Simulation summary

morinite (NaCa<sub>2</sub>Al<sub>2</sub>(PO<sub>4</sub>)<sub>2</sub>(OH)F<sub>4</sub>·2H<sub>2</sub>O)
functional: DFT (r2SCAN)
bulk over shear modulus: 1.73
longitudinal sound speed: 7.01 km/s
transverse sound speed: 4.00 km/s
mean sound speed: 4.45 km/s
Debye temperature: 618 K
minimum lattice thermal conductivity: 1.8 W/(m K)

ordered MnFeNiGa<sub>0.5</sub>Al<sub>0.5</sub> in P-4m2
functional: DFT (r2SCAN)
remark: metallic, and in good metals electrons carry most of the heat
bulk over shear modulus: 1.89
longitudinal sound speed: 5.88 km/s
transverse sound speed: 3.28 km/s
mean sound speed: 3.65 km/s
Debye temperature: 475 K
minimum lattice thermal conductivity: 1.3 W/(m K)